Computed values

* Cu3La8O16 (P-1): r²SCAN magnetic moment per atom 0.00 μB per atom
* Bi2Ti9Zn (P4/mmm): r²SCAN magnetic moment per atom 0.00 μB per atom
* FeLaO6Sr2 (Fm-3m): HSEsol (remark: not the ground state) magnetic moment per atom 0.30 μB per atom
* MgZr8 (I4/mmm): PBEsol magnetic moment per atom 0.00 μB per atom
* KEu(SeO3)2 (C2/c): r²SCAN magnetic moment per atom 0.60 μB per atom
* Sr2RhF8 (C2/m): r²SCAN magnetic moment per atom 0.00 μB per atom
* CdMn2O6Sn (R3): r2SCAN+U magnetic moment per atom 0.80 μB per atom
* AgBr12Cu5 (P-1): r2SCAN+U+rVV10 magnetic moment per atom 0.00 μB per atom
* Hf5N5Ti (C2/m): r²SCAN magnetic moment per atom 0.00 μB per atom
* F5MgMo (P21/c): r2SCAN+U magnetic moment per atom 0.43 μB per atom
* AlBO5Ti (P21/c): r2SCAN+U magnetic moment per atom 0.00 μB per atom
* BaCrS2 (P4/nmm), 90° spiral spin structure: LDA magnetic moment per atom 0.00 μB per atom
* F4InO2Sb (P21/c): r2SCAN+rVV10 magnetic moment per atom 0.00 μB per atom
* CoIn2O6Sn (R3): r2SCAN+U magnetic moment per atom 0.00 μB per atom
* NiO6RhTe (P42nm): r2SCAN+U magnetic moment per atom 0.33 μB per atom
* C2CrN3Ti4 (R3m): HSE06 magnetic moment per atom 0.24 μB per atom
* Fe4Ge2Zr (Pnnm): r²SCAN magnetic moment per atom 1.40 μB per atom
* tetragonal C2Ce (I4/mmm): r²SCAN magnetic moment per atom 0.00 μB per atom
* MgSn2Te3 (P-3m1): r2SCAN+rVV10 magnetic moment per atom 0.00 μB per atom
* Ag3F6Mg (P21/c): r²SCAN magnetic moment per atom 0.10 μB per atom
* Cu2NpO4Sb2Se2 (C2/m): r²SCAN magnetic moment per atom 0.27 μB per atom
* W3Mn (Fm-3m): r²SCAN magnetic moment per atom 0.45 μB per atom
* KO6PuTi (P-31c): r²SCAN magnetic moment per atom 0.00 μB per atom
* UN (R-3m): r²SCAN magnetic moment per atom 0.00 μB per atom